Simulation summary

| Crystal | Symmetry | Functional | DOS within ~0.2 eV of E_F [states/eV per atom] |
|---|---|---|---|
| Ag2Pt3 | P-3m1 | MS0 | 0.802 |